We ran r²SCAN+rVV10 with HSE06 band edges on monoclinic Bi$_{2}$In$_{4}$S$_{9}$(001) on an orthorhombic Sc$_{2}$Se$_{3}$(001) substrate and found that its valence offset (film less substrate) is -0.73 eV. We ran r²SCAN+rVV10 with HSE06 band edges on R-3m Sr3V2O8(0001) on P42/mnm SnO2(101) and found that its valence offset (film less substrate) is -1.03 eV and its conduction offset (film less substrate) is 1.35 eV.